First-principles data

Ga2Ru2LaB (space group No. 123) | r2SCAN meta-GGA | conventional cell volume (Z = 1) 99.12 Å³
MoWN2 (space group No. 25) | PET-MAD-S 1.6 (machine-learned potential) | unit-cell volume 40.38 Å³ | number of formula units Z 1
NpO5S (space group No. 15) | r2SCAN meta-GGA | conventional cell volume 447.7 Å³ | number of atoms in the cell 28
IrCdRbBr4Cl2 (space group No. 5) | r2SCAN meta-GGA | volume of the unit cell 593.2 Å³ | number of formula units Z 2
MgAlCH (space group No. 123) | SevenNet-l3i5 (machine-learned potential) | unit-cell volume 38.34 Å³ | number of atoms in the cell 4 | volume per atom 9.585 Å³
Mg4Te3Se (space group No. 221) | r2SCAN meta-GGA | unit cell volume 199.7 Å³ | number of formula units Z 1 | volume per atom 24.96 Å³
Tl3Ca (space group No. 221) | DFT-LDA | conventional cell volume 103.1 Å³ | number of atoms in the cell 4
GaInPSb (space group No. 156) | r²SCAN+D3(BJ) | volume of the unit cell 107.2 Å³ | number of formula units Z 1
Pb2GeO4 (space group No. 1) | vdW-DF3-opt1 | unit cell volume 227.1 Å³ | number of atoms in the cell 14
Zn7Sm2Cs7 (space group No. 164) | r2SCAN meta-GGA | unit-cell volume (Z = 1) 957.6 Å³
Nb2Pb3O8 (space group No. 166) | HSE06 hybrid DFT | unit cell volume (hexagonal axes) 636.4 Å³ | number of atoms in the cell 39 | volume per atom 16.32 Å³
InHCl (space group Immm) | DFT (PBEsol) | unit cell volume 360.7 Å³ | number of formula units Z 4 | volume per atom 30.06 Å³